Calculated properties

According to DFT-r2SCAN, BFeNO [Pmc2₁] has an average volume per atom of 8.0 A^3/atom. At the PET-MAD-S 1.6 (machine-learned potential) level, Ag₂IrSc₄Zn [R-3m] shows an average volume per atom of 18.7 A^3/atom. According to DFT-r2SCAN, Al₃Y₅ [P6₃/mcm] has an average volume per atom of 27.6 A^3/atom. According to DFT-r2SCAN, AgCu₇ [P4/mmm] has an average volume per atom of 12.2 A^3/atom. According to DFT-PBEsol, BeSe [P4₂/mnm] has an average volume per atom of 17.7 A^3/atom. According to DFT-PBEsol, As₆GaP₂Sb₇ [Pmm2] has an average volume per atom of 27.4 A^3/atom. At the DFT-r2SCAN level, ordered LaMg₁.₅Zn₁.₅ [R3m] shows an average volume per atom of 23.0 A^3/atom. According to DFT-r2SCAN, Cu2PdO4 [P-1] has an average volume per atom of 10.5 A^3/atom. According to r2SCAN+rVV10, CsTl2HCl4 [Fmm2] has an average volume per atom of 29.3 A^3/atom. According to DFT-r2SCAN, Cu₃SSe₂TaTe [Cm] has an average volume per atom of 23.1 A^3/atom. According to DFT-r2SCAN, CuMg₃Y [I4mm] has an average volume per atom of 22.6 A^3/atom. At the DFT-r2SCAN level, Y3Mg2Pd3 [P63/mcm] shows an average volume per atom of 21.8 A^3/atom.